Calculated properties

r2SCAN meta-GGA gives trigonal La3ZnIn2 (P-3m1) a mean ε2 over 800–2500 nm (interband only, no Drude term) of 34.